Computed values

We ran r2SCAN meta-GGA on ZnAl2SnN4 (space group Pc, No. 7) and found that its density ρ is 5.16 g/cc, its energy relative to the most stable decomposition products is 0 meV atom⁻¹ and its atomisation energy per atom is 4.74 eV/atom. When TlCuRhCl6 (space group C2, No. 5) is calculated with r2SCAN+U+rVV10, the antiferromagnetic ordering temperature is 3.5 K, the magnetic transition temperature (MFA) is 4.8 K, the asymptotic Curie temperature is -0.56 K and the magnon band width is 3.2 meV. We ran r2SCAN+rVV10 on Tl3BiBr6 (space group P21/c, No. 14) and found that its principal component of the electric field gradient at the bismuth site is -1.67 ×10²¹ V/m², its η of the EFG at Bi is 0.48, its absolute value of eQV_zz/h at the bismuth nucleus is 17.0 MHz and its frequency of the uppermost Bi NQR line is 2.78 MHz. We ran HSE06 hybrid DFT on RuAuZn2 (space group P4/mmm, No. 123) and found that its mean density of states in a window of roughly ±0.2 eV centred on E_F is 0.269 states/eV per atom, its ⟨v_F⟩ is 7.542 10⁵ m/s, its shear modulus (VRH average) is 78.99 GPa, its Young's modulus E in the Hill approximation is 204.8 GPa, its C11 is 264.2 GPa and its C12 is 114.6 GPa.